formula  space group  method  result
monoclinic SmPaSe4  C2/m, No. 12  r²SCAN+rVV10  hole mass (at 2° from the normal to the ab plane) 0.39 m_e; hole mass (along b) 0.58 m_e; hole mass (at 2° from a) 1.6 m_e
trigonal FrK2Ho(PO4)2  P-3m1, No. 164  r2SCAN meta-GGA  nearest neighbours (P–O) 1.51 Å; nearest neighbours (Ho–O) 2.22 Å; nearest neighbours (K–O) 2.70 Å; nearest neighbours (Fr–O) 3.29 Å